Within DFT (LDA), a Ge substitutional on Al in WZnAl2 (I4/mmm, #139) (1 in 18) is found to have a density of electronic states g(E) within roughly 0.4 eV on either side of the Fermi level of 0.183 states/eV per atom.
Within PET-MAD-S 1.6 (machine-learned potential), Rh4CuZnGa2 (P4/mmm, #123) (P4/mmm order with 33% unlike pairs) is found to have an energy measured from that of the P4/mmm ordering with an unlike-pair fraction of 100% of 34.55 meV/atom.
Measurements on XeF4 (P21/c) find a Debye temperature of 122 K (solid, stated as somewhat uncertain). XeF4 (P21/c, #14) was studied in r²SCAN+rVV10, where its B/G equals 2.12, its longitudinal sound velocity equals 2.58 km/s, its transverse sound velocity equals 1.39 km/s, its average elastic wave velocity v_m equals 1.55 km/s, its Debye temperature T_D equals 185 K and its minimum lattice thermal conductivity equals 0.48 W/mK.
Na2InCrO4 (P2/m, #10) was studied in r²SCAN+U, where its m_e* equals 0.42 mₑ.
Within r²SCAN+U, Ra2Cu2CmNbO8 (P4/mmm) is found to have a principal component of the electric field gradient at the niobium site of -8.04 ×10²¹ V/m², a quadrupole asymmetry parameter for niobium of 0.00, an absolute value of eQV_zz/h at the niobium nucleus of 62.2 MHz and a highest Nb NQR frequency of 10.4 MHz.
Nb3Te4Se2 (P3m1, #156) was studied in r²SCAN+rVV10, where its Se 4p orbital occupancy per atom equals 4.4 and its Se 4p-band center vs. E_F (occupied states) equals -3.11 eV.
Within DFT-r2SCAN, PdBe5 (F-43m, #216) is found to have a compression modulus of 152 GPa.
Measurements on K2S (Fm-3m) find a cohesive energy of 199.9 kcal/mol and a density of 1.805 g/cm³ (C1 (antifluorite)). antifluorite K2S was studied in r²SCAN+rVV10, where its ΔE_hull equals 0.0 meV/atom, its atomisation energy per atom equals 2.91 eV atom⁻¹ and its density equals 1.84 g cm⁻³.
A missing S atom in Mg2CdZnS4 (I-42m, #121) (in the growth that favours it most) was studied in r²SCAN with HSE06 band edges, where its formation energy ΔE_f with the Fermi level at the center of the bandgap equals 2.14 eV.
Within r²SCAN+U+rVV10, MnSn2(BO3)2 (C2/m, #12) is found to have an elastic stiffness constant C46 of 3.9 GPa.
Within r²SCAN+rVV10, 39Ta2O5·41.2TiO2·8.1Nb2O5·11.8SiO2 glass (remark: a learned potential made the glass; this method failed its lab check; its conductivities tend to be low) is found to have an AF thermal conductivity at 600 K of 0.923 W/mK.
Sc2Si (Pnma, #62) was studied in DFT-r2SCAN, where its maximum magnetic moment on an individual atom equals 0.49 μB, its magnetization equals 0.35 T, its magnitude of the spin polarisation P at the Fermi energy equals 13 % and its lowest energy among non-FM spin configurations, referenced to FM equals 27 meV per magnetic atom.